DFT results

r2SCAN+rVV10 predicts that Cs2PuS3 (space group P21/m) has a shortest Pu–S distance of 2.56 Å and a shortest Cs–S distance of 3.37 Å.

r²SCAN gives K3Ca2PtO6 (space group C2/m) a D(E_F) of 0.52 per eV per atom.